First-principles data

Gd₂RhGa₄Ge₂ (space group I4/mmm) was studied in DFT-r2SCAN, where its net magnetization equals 0.00 μB/atom.